Computed values

compound & symmetry & functional & remark & calculated VBM–CBM gap [eV] & lab value \\
\hline
AlSr₃ & No. 123 & r2SCAN+rVV10 & - & 0.0 & - \\
Li2ZnSnF6 & R3 & DFT-HSE06 & - & 4.6 & - \\
CuErS₃Sr & No. 63 & DFT-HSE06 & 4f levels left out & 2.2 & - \\
Cl₆LiNa₂Sc & No. 146 & DFT-r2SCAN & - & 4.5 & - \\
BeS & R-3m & mBEEF & - & 4.2 & BeS (F-43m): band gap = 5.5 eV \\
Al₅FeY₃ & No. 189 & DFT-HSE06 & not the ground state & 0.0 & - \\
fergusonite NbO₄Y & No. 15 & an optimally tuned hybrid with spin-orbit coupling & - & 5.8 & band gap = 4.1 eV \\
2H-Te₂W & - & DFT-HSE06 & - & 1.1 & Te2W (1T'): band gap = 0.06 eV (monolayer, film, epitaxial, approximate, spin-orbit gap, STS and ARPES) \\
zinc-blende AlN & - & evGW0 & - & 5.5 & band gap = 5.4 eV (zincblende, 0 K) \\
CuNiPdSi₃Y₃ & No. 174 & HISS & - & 0.0 & - \\
As₆Ba₂O₁₁ & No. 1 & DFT-HSE06 & - & 4.5 & - \\
Ge(SO4)2·2H2O & P21/c & DFT-HSE06 & - & 6.5 & - \\